Formula	Theory	Remark	Result
AlAs0.625Sb0.375/In0.25Al0.75As0.5Sb0.5 heterojunction, (001) orientation, at the in-plane lattice constant of InP	HSE06+SOC	-	conduction band offset (In0.25Al0.75As0.5Sb0.5 relative to AlAs0.625Sb0.375) 0.156 eV; valence band offset (AlAs0.625Sb0.375 relative to In0.25Al0.75As0.5Sb0.5) -0.234 eV; calculated energy gap of AlAs0.625Sb0.375 1.523 eV; calculated energy gap of In0.25Al0.75As0.5Sb0.5 1.445 eV
GaAs0.8125P0.1875/GaAs heterojunction, (110) orientation, at the in-plane lattice constant of GaAs	HSE06+SOC	-	conduction band offset (GaAs relative to GaAs0.8125P0.1875) -0.064 eV; valence band offset (GaAs0.8125P0.1875 relative to GaAs) -0.064 eV; calculated energy gap of GaAs0.8125P0.1875 1.433 eV; calculated energy gap of GaAs 1.304 eV
BaZr0.75Ti0.25O3/Sr0.5Pb0.5SnO3 heterojunction, (001) orientation, at the in-plane lattice constant of BaZr0.75Ti0.25O3	a dielectric-dependent hybrid+SOC	this method failed a lab check: barrier for electrons	conduction band offset (Sr0.5Pb0.5SnO3 relative to BaZr0.75Ti0.25O3) -0.749 eV
In0.25Ga0.75As/In0.5Al0.1875Ga0.3125P heterojunction, (001) orientation, at the in-plane lattice constant of GaAs	HSE06+SOC	-	conduction band offset (In0.5Al0.1875Ga0.3125P relative to In0.25Ga0.75As) 0.534 eV; valence band offset (In0.25Ga0.75As relative to In0.5Al0.1875Ga0.3125P) 0.676 eV; calculated energy gap of In0.25Ga0.75As 0.950 eV; calculated energy gap of In0.5Al0.1875Ga0.3125P 2.160 eV
β-Al1.5In0.5O3/β-Al0.25Ga1.75O3 heterojunction, (−201) orientation, at the in-plane lattice constant of β-Al1.5In0.5O3	a dielectric-dependent hybrid+SOC	-	conduction band offset (β-Al0.25Ga1.75O3 relative to β-Al1.5In0.5O3) -0.842 eV; calculated energy gap of β-Al1.5In0.5O3 6.111 eV; calculated energy gap of β-Al0.25Ga1.75O3 5.207 eV
GaP/GaAs heterojunction, (110) orientation, at the in-plane lattice constant of GaAs0.5P0.5	HSE06+SOC	-	conduction band offset (GaAs relative to GaP) -0.110 eV; valence band offset (GaP relative to GaAs) -0.560 eV; calculated energy gap of GaP 2.10 eV; calculated energy gap of GaAs 1.43 eV
PbHfO3/KTa0.5Nb0.5O3 on KTa0.5Nb0.5O3(001)	a dielectric-dependent hybrid+SOC	this method failed a lab check: barrier for electrons	conduction band offset (KTa0.5Nb0.5O3 relative to PbHfO3) -0.577 eV
In0.9375Ga0.0625As/In0.1875Al0.8125As0.1875Sb0.8125 heterojunction, (001) orientation, at the in-plane lattice constant of In0.875Al0.125As	HSE06+SOC	-	conduction band offset (In0.1875Al0.8125As0.1875Sb0.8125 relative to In0.9375Ga0.0625As) 1.30 eV; valence band offset (In0.9375Ga0.0625As relative to In0.1875Al0.8125As0.1875Sb0.8125) -0.274 eV; calculated energy gap of In0.9375Ga0.0625As 0.322 eV; calculated energy gap of In0.1875Al0.8125As0.1875Sb0.8125 1.35 eV
ZnS0.6875Se0.3125/AlP on Al0.8125Ga0.1875P(110)	HSE06+SOC	this method failed a lab check: barrier for electrons	conduction band offset (AlP relative to ZnS0.6875Se0.3125) -0.325 eV
ZnS0.125Se0.875/Hg0.5625Zn0.3125Cd0.125S heterojunction, (001) orientation, at the in-plane lattice constant of GaAs	HSE06+SOC	-	conduction band offset (Hg0.5625Zn0.3125Cd0.125S relative to ZnS0.125Se0.875) -1.247 eV; valence band offset (ZnS0.125Se0.875 relative to Hg0.5625Zn0.3125Cd0.125S) 0.137 eV; calculated energy gap of ZnS0.125Se0.875 2.362 eV; calculated energy gap of Hg0.5625Zn0.3125Cd0.125S 1.252 eV
In0.4375Ga0.5625As/Al0.5625Ga0.4375As0.6875Sb0.3125 heterojunction, (001) orientation, at the in-plane lattice constant of In0.25Al0.75As	HSE06+SOC	-	conduction band offset (Al0.5625Ga0.4375As0.6875Sb0.3125 relative to In0.4375Ga0.5625As) 0.872 eV; valence band offset (In0.4375Ga0.5625As relative to Al0.5625Ga0.4375As0.6875Sb0.3125) -0.0461 eV; calculated energy gap of In0.4375Ga0.5625As 0.743 eV; calculated energy gap of Al0.5625Ga0.4375As0.6875Sb0.3125 1.57 eV
In0.375Ga0.625As0.4375P0.5625/In0.75Al0.25P on GaAs(001)	HSE06+SOC	-	conduction band offset (In0.75Al0.25P relative to In0.375Ga0.625As0.4375P0.5625) 0.211 eV; valence band offset (In0.375Ga0.625As0.4375P0.5625 relative to In0.75Al0.25P) 0.316 eV; calculated energy gap of In0.375Ga0.625As0.4375P0.5625 1.476 eV; calculated energy gap of In0.75Al0.25P 2.002 eV